Computed values

| crystal | space group | theory | result |
|---|---|---|---|
| La6Sb2AsTe3 | C2/m | DFT-PBEsol | unit cell volume 772.7 Å³; number of atoms in the cell 24; volume per atom 32.20 Å³ |
| 2H-CuGaO2 | P63/mmc | LDA+U | unit-cell volume 86.31 Å³; number of atoms in the cell 8 |
| In3Ta4Zr2C3 | C2/c | DFT-r2SCAN | unit-cell volume (48 atoms) 781.4 Å³; volume per atom 16.28 Å³ |
| mercury telluride | F-43m | PET-OMat-S (machine-learned potential) | unit-cell volume (8 atoms) 296.6 Å³; volume per atom 37.07 Å³ |